Computed values

1. monoclinic BaCa2GeBr8 (P2/m): r²SCAN+rVV10 unit cell volume (12 atoms) 405.1 Å³, volume per atom 33.76 Å³
2. monoclinic RuNiSi2 (P21): SevenNet-l3i5 (machine-learned potential) unit cell volume 98.84 Å³, number of atoms in the cell 8, volume per atom 12.36 Å³
3. orthorhombic Cu2CdSiS4 (Pmn21): r2SCAN unit cell volume 305.8 Å³, number of atoms in the cell 16
4. PtInF7 (P21/c): r2SCAN unit cell volume (Z = 4) 458.6 Å³, volume per atom 12.74 Å³
5. rhombohedral La5ScO9 (R3): MACE-MPA-0 (machine-learned potential) unit cell volume (hexagonal axes) 727.8 Å³, number of formula units Z 3, volume per atom 16.17 Å³
6. hexagonal ZnTi (P-6m2): r2SCAN unit cell volume (Z = 3) 95.87 Å³
7. rhombohedral TiCuAl2 (R3m): PET-OMAD-S (machine-learned potential) unit cell volume (hexagonal axes) 178.0 Å³, number of formula units Z 3
8. triclinic BeAg2SnTe3Se (P1): SOGGA unit cell volume 220.1 Å³, number of formula units Z 1
9. orthorhombic Ti3MoC3N (Amm2): r²SCAN+D3(BJ)-ATM+SOC unit cell volume 159.0 Å³, number of atoms in the cell 16
10. rhombohedral V3Nb3Ir2 (R32): MACE-MPA-0 (machine-learned potential) unit cell volume (hexagonal axes, 24 atoms) 367.7 Å³, volume per atom 15.32 Å³
11. orthorhombic PtAgCuAl (Pmmm): EAM (force field) (remark: doubtful: it relaxed to a cell whose proportions differ from the given one's by over 8%) unit cell volume (4 atoms) 58.49 Å³
12. Mg4RhHg2Ag (R-3m): SevenNet-0 (machine-learned potential) unit cell volume (hexagonal axes) 448.4 Å³, number of atoms in the cell 24
13. Co6In2CN (Fm-3m): PBEsol unit cell volume (Z = 4) 435.9 Å³
14. trigonal TiSiC2 (P3m1): PBEsol unit cell volume 92.53 Å³, number of formula units Z 2
15. diamond-cubic Ge (Fd-3m): r2SCAN unit cell volume (8 atoms) 182.7 Å³, volume per atom 22.84 Å³
16. Mn2Pt9As (P4/mmm): r2SCAN unit cell volume (12 atoms) 182.3 Å³
17. cubic ScCu4In (F-43m): PET-OMat-S (machine-learned potential) unit cell volume (24 atoms) 354.2 Å³
18. hexagonal SrPtAs (P63/mmc): PBE unit cell volume 145.5 Å³, number of formula units Z 2
19. kotulskite (palladium monotelluride) (P63/mmc): PET-OMAD-S (machine-learned potential) unit cell volume 84.55 Å³, number of formula units Z 2
20. tetragonal CeRh2Sn2 (P4/nmm): PET-OMat-S (machine-learned potential) unit cell volume 217.4 Å³, number of atoms in the cell 10
21. BeSnAsP (I212121): r2SCAN unit cell volume 336.3 Å³, number of atoms in the cell 16
22. orthorhombic FeIrB (Fdd2): r2SCAN unit cell volume (48 atoms) 560.1 Å³
23. rhombohedral Cd2Zn3S3Se2 (R3m): PBEsol unit cell volume (hexagonal axes) 680.3 Å³, number of formula units Z 3
24. monoclinic NaCd2InSeS3 (Cm): HSE06 unit cell volume 431.5 Å³, number of atoms in the cell 16
25. orthorhombic ZrTaTi2Si4 (Pmmm): PBEsol unit cell volume (8 atoms) 122.8 Å³
26. tetragonal CaTaNO2 (P4mm): LDA unit cell volume 63.11 Å³, number of formula units Z 1
27. hexagonal boron nitride (P63/mmc): r²SCAN+D4 unit cell volume 38.24 Å³, number of atoms in the cell 4, volume per atom 9.560 Å³
28. CdPbSeTe (P4/nmm): PBEsol unit cell volume 227.5 Å³, number of formula units Z 2, volume per atom 28.44 Å³
29. Rb2MnF5 (P4/mmm): HSE06 unit cell volume 157.1 Å³, number of formula units Z 1
30. tetragonal Sr2AgSbO6 (I4/m): MACE-MPA-0 (machine-learned potential) unit cell volume (20 atoms) 282.8 Å³, volume per atom 14.14 Å³
31. orthorhombic MoNbPd4 (Pmmm): r2SCAN unit cell volume 91.06 Å³, number of atoms in the cell 6
32. monoclinic Ti8C2N3 (C2/m): r2SCAN unit cell volume 308.1 Å³, number of formula units Z 2